Crystal & Space group & System & experimental value & Method & Remark & Result \\
\hline
LiSH·H₂O & C2/m & - & - & r2SCAN + spin-orbit coupling & - & valence spin splitting 0.00 meV; valence spin splitting coefficient α 0.00 eV Å; conduction spin splitting 0.00 meV; conduction spin splitting coefficient α 0.00 eV Å \\
w-AlN & - & B-Ge pair (B_Al–Ge_Al) & - & HSE06 hybrid DFT & - & net spin moment (charge +1) 0 μB; net spin moment (charge -1) 0 μB \\
Ag₂Au₂In & C2/m & - & - & r2SCAN meta-GGA & - & nearest neighbours (Ag–Ag) 2.90 Å; nearest neighbours (Au–In) 2.91 Å; nearest neighbours (Ag–Au) 2.92 Å; nearest neighbours (Au–Au) 2.92 Å \\
HoCuSi & P63/mmc & - & - & r2SCAN meta-GGA & - & wavelength (dip in reflectance) 390 nm; reflectance (dip in reflectance) 31 % \\
SrAu₈Al₄ & I4/mmm & - & - & r2SCAN meta-GGA & - & absorption of a small sphere in water (400 to 700 nm) 20 μm²/μm³; absorption of a small sphere in water (700 to 1350 nm) 3.0 μm²/μm³ \\
Zr₃Pd₄Sb₄ & I4̄2m & - & - & PET-OMAD-S (machine-learned potential) & - & lowest optical phonon at the zone centre (negative if imaginary) 85.16 cm⁻¹ \\
double perovskite Ca₂InNbO₆ & - & - & - & r2SCAN meta-GGA & - & electronic permittivity 4.38; ionic permittivity 22.4; refractive index 2.09; birefringence 0.027; reflectance below the gap 0.125; electronic polarisability 15.8 Å³ per formula unit \\
SrLaC₄ & P4/mmm & - & - & r2SCAN meta-GGA & - & energy of formation -0.20 eV/atom \\
eta′-Cu₆Sn₅ & - & - & formation enthalpy -77.4 kJ/mol (η', 298 K) & r2SCAN, corrected for spin-orbit coupling & - & energy of formation 0.02 eV/atom \\
ZrN(100) (Fm3̄m) contact on HgCdTe₂(001) (P4̄m2) [zincblende (100)] & - & - & - & r2SCAN+rVV10 with HSE06 band edges & this method failed a lab check: a barrier's change between two metals on one substrate & electron barrier -0.205 eV; hole barrier 0.637 eV \\
Tl₂AgMnBr₆ & C2/m & - & - & r2SCAN+U+rVV10 & - & states at the Fermi level 0.13 per eV per atom \\
Mg₂CoRhSb₂ & Ibam & - & - & r2SCAN meta-GGA & - & bulk modulus 84 GPa \\
Y₂Si₂O₇ & P2₁/m & native O interstitial (Oᵢ) & - & r2SCAN with HSE06 band edges & - & zero phonon line (electron capture at charge 0) 4.63 eV; relaxation energy (electron capture at charge 0) 4.35 eV \\
La₃IrIn₅ & P6̄2m & - & - & r2SCAN meta-GGA & - & field gradient Vzz (La) -5.56 ×10²¹ V/m²; quadrupole coupling size (La) 27.7 MHz; highest NQR line (La) 5.94 MHz \\
ScHf₂Zr & R3m & - & - & r2SCAN meta-GGA & - & electrons per atom (filled shells, Sc 3d) 1.8; band centre from the Fermi level (filled shells, Sc 3d) -1.00 eV; electrons per atom (filled shells, Hf 5d) 3.1; band centre from the Fermi level (filled shells, Hf 5d) -1.36 eV; electrons per atom (filled shells, Zr 4d) 3.1; band centre from the Fermi level (filled shells, Zr 4d) -1.51 eV \\
Ir₂CdAl & P4/mmm & - & - & HSE06 hybrid DFT & without LO-TO splitting & top optical phonon 354 cm-1 \\
CeAl₂ & Fd3̄m & - & - & r2SCAN meta-GGA & - & net moment 0.36 μB/atom \\
Mg₂VN₃ & Cmc2₁ & H at an interstitial site (Hᵢ), in the growth that favours it most & - & r2SCAN with HSE06 band edges & - & formation energy with Fermi level in mid gap 0.82 eV \\
film of Ni₂Si(101) (Pnma) on W₂B(101) (I4/mcm) & - & - & - & r2SCAN+rVV10 & - & work of separation 4.98 J/m²; shortest distance across 2.06 Å; contact potential 0.56 eV \\
Y3Fe2Si3 & Cmcm & (010) surface & - & r2SCAN meta-GGA & - & work function 2.81 eV \\
HfV₂Ga₄ & I4/mmm & - & - & r2SCAN meta-GGA & - & sizes of spin moments (with spin-orbit coupling, V) 1.37 μB \\
HfZrCu2 & P4mm & - & - & HSE06 hybrid DFT & - & lowest optical phonon at the zone centre (negative if imaginary) 126.5 cm⁻¹ \\
BiMnGeO5 & C2/c & - & - & r2SCAN+U & - & mean Bader basin volume (Bi) 17.5 Å³; mean Bader basin volume (Mn) 8.2 Å³; mean Bader basin volume (Ge) 7.8 Å³; mean Bader basin volume (O) 13.4 Å³ \\
(015) Fe₃Ni₂ surface & Immm & Fe₃Ni₂ termination above Fe₃Ni₂ & - & r2SCAN meta-GGA & - & surface energy 2.21 J/m2 \\